Simulation summary

triiron aluminide (space group Fm-3m, no. 225) / PBEsol+DMFT / highest long-lived on-site d-electron moment in the paramagnetic (PM) phase: 2.211 μ_B / largest unscreened (instantaneous) d-shell local moment: 2.538 μ_B
CaSn2Se3 (space group P-3m1) / DFT (r2SCAN) / conduction-band effective mass: 0.19 m0
Cu(NH2)2 (space group C2/m, no. 12) / r2SCAN+rVV10 / site magnetic moment (max.): 0.55 μ_B / μ_0M_s: 0.00 T / energy of the lowest non-ferromagnetic order relative to the ferromagnetic state: -49 meV per magnetic atom
Sn3GeTe4 (space group R3m) / r2SCAN+rVV10 / polar double-well depth (upper bound): 19.0 meV per atom / total-energy difference E(nonpolar reference) − E(polar): 19.0 meV per atom
half-Heusler TmNiBi, (110) facet, TmNiBi-terminated, with TmNiBi beneath / DFT (r2SCAN) / Bi surface-atom displacement along the outward normal, referenced to the slab center: 0.19 angstrom / Tm surface-atom displacement along the outward normal, referenced to the slab center: -0.10 angstrom / Ni surface-atom displacement along the outward normal, referenced to the slab center: -0.20 angstrom
Rb2AsOF5 (space group I4mm, no. 107) / r2SCAN+D4 / average electronic part of the relative permittivity: 2.061 / directionally averaged long-wavelength refractive index: 1.436 / linear birefringence (e-ray index minus o-ray index): 0.013
Sr2CaP2 (space group Cmc2_1, no. 36), p-type transport / HSE06 + SOC / thermopower at 600 K for a doping level of 1e+18 cm⁻³: 629 uV/K / thermopower at 600 K for a doping level of 1e+19 cm⁻³: 431 uV/K / thermopower at 600 K for a doping level of 1e+20 cm⁻³: 241 uV/K / thermopower at 600 K for a doping level of 1e+21 cm⁻³: 84 uV/K
ZrFeAl3 (space group Pnma, no. 62) / DFT (r2SCAN) / Zr 4d contribution to N(EF) in states per eV per Zr atom: 0.76 / Fe 3d contribution to N(EF) in states per eV per Fe atom: 0.67 / Al 3p contribution to N(EF) in states per eV per Al atom: 0.14
Ni3VSe2S2 (space group Cmm2, no. 35) / DFT (r2SCAN) / nickel 3d occupation number per atom: 8.7 / mean energy of the filled nickel 3d states measured from the Fermi level: -1.97 eV / vanadium 3d occupation number per atom: 4.0 / mean energy of the filled vanadium 3d states measured from the Fermi level: -2.64 eV / selenium 4p occupation number per atom: 4.5 / mean energy of the filled selenium 4p states measured from the Fermi level: -3.88 eV
Hf2Pt3Cu3 (space group Pmmm, no. 47), P = 6 GPa / DFT-PBEsol / volume per atom: 14.6 Å³ per atom
SnO (space group Pmn21), +1% biaxial strain in the (001) plane / rVV10 / frequency of the lowest Γ-point optical mode (negative values denote imaginary frequencies): 94.08 cm^-1
LaMgRuIn3 (space group Pmma, no. 51) / DFT (r2SCAN) (remark: metallic, and in good metals electrons carry most of the heat) / K/G: 2.00 / longitudinal wave speed cL: 3.99 km/s / S-wave velocity VS: 2.19 km/s / Debye-averaged speed of sound: 2.44 km/s / Debye temperature (ΘD): 256 K / theoretical minimum κL: 0.58 W m-1 K-1
CsCu2Sc3Te6 (space group C2/m), (010) surface, ending in CsCu2Sc3Te6 over CsCu2Sc3Te6, from the bulk band edges / hybrid DFT (HSE06) / VBM depth below vacuum: 4.55 eV
Ba6AuBi2I3 (space group C2/m, no. 12) / r2SCAN+rVV10 / net magnetic moment μ: 0.00 Bohr magnetons per atom
orthorhombic SiS2 (space group Ibam) / r2SCAN+D4 / strong-absorption edge at α = 10 × 10⁴ cm⁻¹: 4.656 eV / reflectivity R(λ = 589 nm): 13.03 % / index of refraction n for 589 nm light: 2.130 / extinction coefficient κ (λ = 589 nm): 0.000 / index of refraction n for 193 nm light: 2.470 / extinction coefficient κ (λ = 193 nm): 1.213
1L-In2Se3-tet/1L-PbI2 / r2SCAN+rVV10 with HSE06 band edges (remark: this method failed a lab check: barrier for holes) / valence band offset (PbI2 relative to In2Se3-tet): -1.300 eV
GaBNAs (space group P-6m2) / rev-vdW-DF2 / frequency of the lowest Γ-point optical mode (negative values denote imaginary frequencies): 26.64 cm^-1
Ac2CdOsO8 (space group P-1, no. 2) / DFT (r2SCAN) / electric field gradient (EFG) Vzz at cadmium nuclei: -31.5 ×10²¹ V/m² / EFG asymmetry (Cd): 0.79 / electric field gradient (EFG) Vzz at actinium nuclei: -20.4 ×10²¹ V/m² / EFG asymmetry (Ac): 0.84
MgSb4O8 (space group P-1, no. 2), at the lattice parameters of MgBi4O8 / DFT (r2SCAN) / directionally averaged hole effective mass (harmonic mean): 1.576 m0 / median ħω of optical transitions: 5.487 eV
Ca4Ag2AuZn (space group R-3m) / DFT (r2SCAN) / plasma frequency ωp: 5.30 eV / RMS Fermi velocity: 5.84 ×10⁵ m/s / ρλ: 11.4 ×10⁻¹⁶ Ω m² / smallest intraband plasma frequency: 5.13 eV / max. plasma freq.: 5.38 eV / figure of merit ρλ along the optimal transport axis: 11.1 ×10⁻¹⁶ Ω m²
Zn3GeF8 (space group Cm, no. 8) / DFT (r2SCAN) / fluorine 2p occupation number per atom: 5.7 / barycentre of the filled part of the F 2p band referenced to the valence band edge Ev: -3.52 eV
PdPt2Cu5 (space group I4/mmm, no. 139) / DFT (r2SCAN) / worst-axis ρ0λ: 13.3 ×10⁻¹⁶ Ω m²
SbAlPAs (space group I4_1md, no. 109) / DFT-PBEsol / reflectivity R(λ = 589 nm): 69.59 % / index of refraction n for 589 nm light: 4.036 / extinction coefficient κ (λ = 589 nm): 5.265 / index of refraction n for 193 nm light: 0.988 / extinction coefficient κ (λ = 193 nm): 2.622
AgRuCl6 (space group R-3) / DFT (r2SCAN) / calculated minimum direct energy gap: 0.43 eV
trigonal ZrS2(0001) covered by tetragonal Sr2ZnN2(001) / r2SCAN+rVV10 / W_sep: 0.99 J m-2 / minimum interfacial distance: 2.99 angstrom / interface dipole: -3.90 eV
Sr2Mg (space group I4/mmm, no. 139) / DFT (r2SCAN) / real dielectric function ε1(633 nm): -7.0 / ε″(633 nm): 6.0
hexagonal diyttrium dioxide sulfide (space group P-3m1, no. 164), point defect Mg_Y, Δμ at the growth limit of lowest defect ΔHf / r2SCAN with HSE06 band edges (remark: further charges may be stable) / formation energy with the Fermi level at midgap: 0.71 eV
Ga2AsP(001) with a ScPd overlayer / r2SCAN with HSE06 band edges (remark: this method failed its lab check) / Schottky barrier Φn: 0.83 eV / Schottky barrier Φp: 0.98 eV
potassium strontium orthovanadate (space group Pnma, no. 62) / DFT (r2SCAN) (remark: elastically unstable) / mass density: 3.72 g/cm3
glassy Ge0.21Si0.29Te0.11Se0.39 / r2SCAN with HSE06's shift (remark: a learned potential made the glass) / real part of the refractive index at 1550 nm: 2.890
Li2MgSi (space group P-43m, no. 215), point defect Cu_Mg, 3c (0, 0.5, 0.5) / hybrid DFT (HSE06) / (0/1-) acceptor level above the valence band: 0.00 eV / (0/1-) acceptor level below the conduction band: 0.49 eV
CdZnAsI (space group R3m, no. 160) / r2SCAN + SOC / VB spin splitting: 0.00 meV / energy separation of the spin-split conduction bands: 0.00 meV / CB spin-splitting coefficient α: 0.25 eV Å